Crystal & Symmetry & Functional & Remark & Magnetic moment per atom [μB per atom] \\
\hline
TlZnY2 & Fm-3m & r²SCAN & the magnetic order is undecided & 0.1 \\
CuRhZr2 & Fm-3m & r²SCAN & - & 0.0 \\